Simulation summary

monoclinic Sr2WAgO6 (C2/m, monoclinic) by PET-MAD-S 1.6 (machine-learned potential) (remark: without LO-TO splitting) → highest optical phonon frequency at Γ 816 1/cm